First-principles data

Q: What does GGA-PBE give for intermetallic CsPtGa [No. 129]?
A: The D_calc is 5.81 g/cm³, the cohesive energy is 3.33 eV per atom and the DOS(E_F) is 0.24 per eV per atom.

Task: estimate the r²SCAN result for intermetallic NaInPb2 [No. 123].
Answer: D_calc 8.21 g/cm³, cohesive energy 2.43 eV per atom and DOS(E_F) 0.40 per eV per atom

Q: What does GGA-PBE give for KSbB2O6 [Cc]?
A: The D_calc is 3.56 g/cm³ and the cohesive energy is 5.50 eV per atom.

Q: What does r2SCAN+rVV10 give for rubidium gold iodide (RbAuI2) [No. 15]?
A: The D_calc is 5.35 g/cm³ and the cohesive energy is 2.73 eV per atom.

Q: What does optB86b-vdW give for HSi2O3Cl [No. 146]?
A: The D_calc is 1.94 g/cm³ and the E_compound − E_competing phases is 34 meV atom⁻¹.

Task: estimate the r²SCAN result for CaPtSi [P213].
Answer: D_calc 6.85 g/cm³, E_compound − E_competing phases -34 meV atom⁻¹, cohesive energy 5.22 eV per atom and DOS(E_F) 0.18 per eV per atom

Task: estimate the r2SCAN+rVV10 result for NiGe2Se4 [No. 10].
Answer: D_calc 5.16 g/cm³, E_compound − E_competing phases 37 meV atom⁻¹ and cohesive energy 3.69 eV per atom

Q: What does r2SCAN+rVV10 give for titanium iron arsenide (TiFeAs) [No. 62]?
A: The D_calc is 7.07 g/cm³, the E_compound − E_competing phases is 29 meV atom⁻¹, the cohesive energy is 4.99 eV per atom and the DOS(E_F) is 0.52 per eV per atom.